Be$_{2}$C (Fm-3m), +0.8% biaxial strain in the (001) plane by PBEsol -> longitudinal wave velocity of the polycrystalline aggregate 14.31 km/s, transverse acoustic velocity v$_{T}$ in polycrystalline form 9.677 km/s, Debye characteristic temperature from elastic data 1661 K